Computed values

the Ca-Ir-Zn compound Ca<sub>6</sub>IrZn [#38] was studied in r2SCAN, where its ρλ along the worst axis equals 31.4 ×10⁻¹⁶ Ω m² and its current spin polarisation P equals 5 %.
A vanadium substitutional on lithium in lithium tungsten oxide (Li<sub>4</sub>WO<sub>5</sub>) [#2] (Wyckoff 2i, at 0.07 0.19 0.7 in direct coordinates) was studied in r2SCAN with HSE06 band edges (remark: further charges may be stable), where its emission bandwidth at 300 K for electron capture by a center of charge +3 equals 0.69 eV.